Within HSE, PbCd(CO₃)₂ (R3̄, no. 148) is found to have a calculated band gap of 4.93 eV. Within r²SCAN, Hf2TiN3 (I4/mmm) is found to have a resistivity times mean free path along worst axis of 21.6 ×10⁻¹⁶ Ω m². Hf₂Mn₃Ge (P6₃/mmc, no. 194) was studied in r²SCAN, where its states at Fermi level with spin-orbit coupling equals 0.47 per eV per atom. Within r²SCAN+rVV10, Y₃C₂ (P3̄m1, no. 164) is found to have a mean Bader charge (Y) of 1.53 e and a mean Bader charge (C) of -2.29 e. Within r²SCAN+rVV10, monoclinic HfSe₃(001)/orthorhombic Ba₃GeO(010) is found to have a work of separation of 0.959 J/m², a shortest distance across of 3.20 Å and an interface dipole of 3.06 eV. NaLi₂Ac₃Sb₃H₃ (R3, no. 146) was studied in r²SCAN, where its longitudinal speed of sound in a polycrystal equals 3.856 km/s, its transverse speed of sound in a polycrystal equals 2.301 km/s and its elastic Debye temperature equals 270.3 K. A complex of an O dopant on a C site and a Si vacancy in 4H-SiC was studied in HSE, where its net spin moment (charge +1) equals 1 μB, its net spin moment (charge 0) equals 2 μB, its net spin moment (charge -1) equals 1 μB and its net spin moment (charge -2) equals 0 μB. Within HSE06+D3, a free-standing 2D crystal of In₂TeS (R3m, no. 160) (3 layers) is found to have a cleavage energy of 0.20 J/m².